Simulation summary

When Y8Ge3Te5 (R-3m) is calculated with r²SCAN+rVV10, the energy above hull is 0.0 meV/atom, the cohesive energy is 5.22 eV/atom, the states at Fermi level is 0.26 per eV per atom, the unenhanced Sommerfeld coefficient is 9.8 mJ/(mol K²), the density is 5.85 g/cm³ and the formation energy with spin-orbit coupling is -1.497 eV/atom.